| Formula | Symmetry | System | Functional | Mean transverse strain [%] |
|---|---|---|---|---|
| Mn6Te5S | R3 | -0.8% uniaxial deformation along [11-20] | hybrid DFT (HSE06) | 0.245 |
| SrCuMnGe2 | I-4m2 | +1% uniaxial strain along [001] | DFT-PBEsol | -0.315 |
| Fe5Co3PtNi | P4mm | -1% uniaxial deformation along [110] | DFT-PBEsol | 0.361 |
| CaRhNiSi2 | I-4m2 | +1.2% uniaxial strain along [110] | DFT (r2SCAN) | -0.340 |